Simulation summary

With DFT (PBEsol), we obtain for the Zr-Mn-Sn compound Zr6MnSn2 [No. 189] a conventional cell volume of 187.0 Å³ and a number of atoms in the cell of 9.